Computed values

[strained cells' stresses (r2SCAN+rVV10)] Ga₂InAsTe₃ [No. 8], temperature: 300, bands: hse06, carriers: holes, doping: 19: longitudinal modulus, as AMSET was given it = 70 GPa